| formula | symmetry | functional | field gradient Vzz (Cu) [×10²¹ V/m²] | field gradient's asymmetry (Cu) | quadrupole coupling size (Cu) [MHz] | highest NQR line (Cu) [MHz] | field gradient Vzz (Mg) [×10²¹ V/m²] | field gradient's asymmetry (Mg) |
|---|---|---|---|---|---|---|---|---|
| tetragonal MgCu₂SbS₄ | #121 | r2SCAN | -1.13 | 0.00 | 6.02 | 3.01 | -0.40 | 0.00 |